formula, space group, functional, result
MgAu2ZnAl, P3m1, r2SCAN-L, energy of formation -0.36 eV/atom
MgRuP, P-62m, r2SCAN meta-GGA, wavelength (dip in reflectance) 450 nm; reflectance (dip in reflectance) 38 %